{"compound": "Ir3Hf2Si", "space_group": "R-3m, rhombohedral", "method": "r²SCAN", "worst-axis resistivity scaling figure of merit ρ_0 × λ [×10⁻¹⁶ Ω m²]": 17.1}
{"compound": "Pd2RbGe2", "space_group": "I4/mmm, tetragonal", "method": "r2SCAN+rVV10", "formation energy [eV/atom]": -0.34}
{"compound": "Al5Sb3Te3", "space_group": "Cm", "method": "r2SCAN+rVV10", "K_0 [GPa]": 42}
{"compound": "TiZr2Ca3N6", "space_group": "C2/m, monoclinic", "method": "AM05", "remark": "doubtful: it includes the strain energy of another functional's geometry", "formation energy [eV/atom]": -1.74}
{"compound": "Mg3BN3", "space_group": "P4/mmm, tetragonal", "system": "O dopant on a N site (O_N), site 1c at 0.5 0.5 0", "method": "HSE06", "(+1/0) level relative to the valence band maximum [eV]": 1.24, "(+1/0) level's depth below the conduction band minimum [eV]": 0.02}
{"compound": "W2V3Ti", "space_group": "P-3m1, trigonal", "method": "r²SCAN", "interband imaginary permittivity ε″ at 0.5 eV": 45, "interband imaginary permittivity ε″ at 0.75 eV": 52, "interband imaginary permittivity ε″ at 1 eV": 56, "interband imaginary permittivity ε″ at 1.25 eV": 54, "interband imaginary permittivity ε″ at 1.5 eV": 46, "interband imaginary permittivity ε″ at 2 eV": 33}
{"compound": "chalcopyrite AlCuS2", "space_group": "I-42d, tetragonal", "system": "electron transport", "method": "HSE06 + spin-orbit coupling", "maximum PF/τ at 300 K with a Seebeck coefficient of at least 100 μV/K in magnitude [×10¹⁰ W/(m K² s)]": 8.3}
{"compound": "ordered Ga0.25Al1.75O3", "space_group": "R-3, rhombohedral", "system": "Ga self-interstitial (Ga_i)", "method": "r2SCAN with HSE06 band edges", "PL FWHM (300 K, hole capture, initial charge -1) [eV]": 0.71}
{"compound": "GaCuOS", "space_group": "P2_1/c, monoclinic", "method": "HSE06", "cell volume per atom [Å3/atom]": 17.2}
{"compound": "ZrO2", "space_group": "P42/nmc", "system": "interstitial Ar", "method": "r2SCAN with HSE06 band edges", "remark": "further charges may be stable", "unpaired electron number in the q = +4 state": 0.00, "unpaired electron number in the q = +2 state": 0.00, "unpaired electron number in the q = 0 state": 0.00, "unpaired electron number in the q = -1 state": 1}
{"compound": "SrVB2O6", "space_group": "P-1, triclinic", "method": "r2SCAN+U", "net spin moment [μ_B/atom]": 0.00}
{"compound": "AlMg2Ca3", "space_group": "P4/mmm, tetragonal", "method": "PBEsol", "electronic density of states near the Fermi level (within about 0.4 eV) [states/eV per atom]": 0.696}
{"compound": "I-42d CuGaS2(110) on F-43m AlP(110)", "method": "HSE06", "valence band offset (film relative to the substrate) [eV]": 0.24}
{"compound": "Cu3PdSr2Sb4", "space_group": "P-4m2, tetragonal", "method": "r²SCAN", "CIELAB lightness": 67, "colour parameter a*": 3, "CIE 1976 b* coordinate": -7, "C*": 7}
{"compound": "NbInZn2N4", "space_group": "Pc, monoclinic", "method": "r²SCAN", "formation energy [eV/atom]": -0.49}
{"compound": "amorphous Al0.9Ga0.1O1.5 on InGaP2", "method": "r2SCAN with hybrid band edges", "remark": "a learned potential made the glass; this method failed its lab check", "electron tunneling barrier [eV]": 1.693, "hole tunneling barrier [eV]": 3.363}